Ge3TeSe2 (space group P21/m, no. 11) was studied in r²SCAN+rVV10, where its elastic constant C46 equals -4.3 GPa. Ca5NbN4F2 (space group Amm2) was studied in r2SCAN, where its elastic constant C11 equals 128 GPa, its elastic constant C12 equals 49.9 GPa, its elastic constant C13 equals 23.1 GPa, its elastic constant C22 equals 118 GPa, its elastic constant C23 equals 41.3 GPa and its elastic constant C33 equals 167 GPa. SrRh2Ga5 (space group Immm, no. 71) was studied in r2SCAN, where its elastic constant C44 equals 31.7 GPa, its elastic constant C55 equals 29.4 GPa and its elastic constant C66 equals 44.3 GPa. Within r²SCAN+U, RbCoF4 (space group P-1, no. 2) is found to have an elastic constant C24 of -4.4 GPa, an elastic constant C25 of 0.5 GPa, an elastic constant C26 of -4.8 GPa, an elastic constant C34 of -2.0 GPa, an elastic constant C35 of 4.4 GPa and an elastic constant C36 of -3.9 GPa. Within r2SCAN, Sc8Zr (space group Fmm2) is found to have an elastic constant C11 of 84.2 GPa, an elastic constant C12 of 41.0 GPa, an elastic constant C13 of 50.3 GPa, an elastic constant C22 of 82.5 GPa, an elastic constant C23 of 52.4 GPa and an elastic constant C33 of 70.5 GPa. BaLaPd10 (space group Pmmm, no. 47) was studied in r2SCAN, where its elastic constant C44 equals 34.4 GPa, its elastic constant C55 equals 47.4 GPa and its elastic constant C66 equals 52.3 GPa. Ti5Ag (space group Cmmm, no. 65) was studied in r2SCAN, where its elastic constant C44 equals 61.0 GPa, its elastic constant C55 equals 80.0 GPa and its elastic constant C66 equals 60.6 GPa. Sc8C5 (space group C2/m, no. 12) was studied in r2SCAN, where its elastic constant C11 equals 193 GPa, its elastic constant C12 equals 35.0 GPa, its elastic constant C13 equals 34.6 GPa, its elastic constant C22 equals 213 GPa, its elastic constant C23 equals 78.6 GPa and its elastic constant C33 equals 215 GPa. Within r²SCAN+U, Al19CrO30 (space group P1, no. 1) is found to have an elastic constant C44 of 152 GPa, an elastic constant C55 of 152 GPa, an elastic constant C66 of 162 GPa, an elastic constant C14 of 27.7 GPa, an elastic constant C15 of 1.6 GPa and an elastic constant C16 of -3.7 GPa. Y2ScRh3 (space group P4/mmm) was studied in r2SCAN, where its elastic constant C11 equals 183 GPa, its elastic constant C12 equals 86.7 GPa, its elastic constant C13 equals 106 GPa, its elastic constant C33 equals 174 GPa, its elastic constant C44 equals 41.6 GPa and its elastic constant C66 equals 39.7 GPa. Y2Co3 (space group Cmce, no. 64) was studied in r2SCAN, where its elastic constant C44 equals 35.3 GPa, its elastic constant C55 equals 71.9 GPa and its elastic constant C66 equals 27.9 GPa. Within r²SCAN+rVV10, SrAu2SnS4 (space group I222, no. 23) is found to have an elastic constant C11 of 76.1 GPa, an elastic constant C12 of 17.7 GPa, an elastic constant C13 of 32.5 GPa, an elastic constant C22 of 56.4 GPa, an elastic constant C23 of 21.8 GPa and an elastic constant C33 of 36.0 GPa. HfZr3Co4 (space group Pmmm) was studied in r2SCAN, where its elastic constant C11 equals 237 GPa, its elastic constant C12 equals 86.4 GPa, its elastic constant C13 equals 86.9 GPa, its elastic constant C22 equals 231 GPa, its elastic constant C23 equals 93.8 GPa and its elastic constant C33 equals 231 GPa. Y3AgAl3 (space group C2/m, no. 12) was studied in r2SCAN, where its elastic constant C11 equals 127 GPa, its elastic constant C12 equals 49.5 GPa, its elastic constant C13 equals 45.0 GPa, its elastic constant C22 equals 114 GPa, its elastic constant C23 equals 49.7 GPa and its elastic constant C33 equals 112 GPa. Within r2SCAN, Ba2SrMoO6 (space group P21/c, no. 14) is found to have an elastic constant C46 of 4.3 GPa. Within r2SCAN, Ca2Pt3O8 (space group R-3m, no. 166) is found to have an elastic constant C11 of 246 GPa, an elastic constant C12 of 118 GPa, an elastic constant C13 of 85.3 GPa, an elastic constant C33 of 167 GPa, an elastic constant C44 of 31.8 GPa and an elastic constant C14 of -8.1 GPa.